DFT results

| formula | space group | system | method | remark | result |
|---|---|---|---|---|---|
| GaCrF5 | Immm, no. 71 | - | r²SCAN+U shifted to the HSE06 gap | - | n (E ∥ a, λ = 589 nm) 1.46; refractive index nb at 589 nm 1.46; n (E ∥ c, λ = 589 nm) 1.47 |
| Nb9VO25 | I-4, no. 82 | mobile electrons | r²SCAN+SOC | - | Seebeck coefficient at 600 K and a carrier concentration of 1e+18 cm⁻³ -637 μV K⁻¹; Seebeck coefficient at 600 K and a carrier concentration of 1e+19 cm⁻³ -439 μV K⁻¹; Seebeck coefficient at 600 K and a carrier concentration of 1e+20 cm⁻³ -239 μV K⁻¹; Seebeck coefficient at 600 K and a carrier concentration of 1e+21 cm⁻³ -63 μV K⁻¹ |
| La2MnSnSe5 | Cmc21, no. 36 | - | r²SCAN+rVV10 | - | C44 19.2 GPa; C55 44.8 GPa; C66 20.8 GPa |
| beryllium replacing gallium or indium at the interface of TiN(001) on In0.5Ga0.5As(001) | - | at a coverage of 1.44 × 10¹⁴ atoms cm⁻² | r2SCAN | the reference site may not be converged; an idealized interface; this method failed its lab check on Si and Ge | ΔE_seg (In0.5Ga0.5As bulk → interface) -0.35 eV |